First-principles data

Q: What does DFT-PBEsol give for LuScB$_2$O$_6$ in No. 148?
A: The lowest zone-centre optic mode frequency (negative when imaginary) is 123.0 cm^-1.